DFT results

NaCdSb (Pnma), holes; HSE06 + SOC; Seebeck coefficient at 600 K (doping 1e+18 per cm³) 305 μV/K; Seebeck coefficient at 600 K (doping 1e+19 per cm³) 321 μV/K; Seebeck coefficient at 600 K (doping 1e+20 per cm³) 158 μV/K; Seebeck coefficient at 600 K (doping 1e+21 per cm³) 46 μV/K
Ni1 P2 Zr2 (P63/mmc); r2SCAN; electron phonon coupling lambda 0.15; three lowest branches share of lambda 20 %; superconducting temperature 0.00 K; superconducting temperature anisotropic 0.00 K; Sommerfeld coefficient with phonon enhancement 2.0 mJ/(K² mol of formula units); states of both spins at Fermi level 0.15 per eV per atom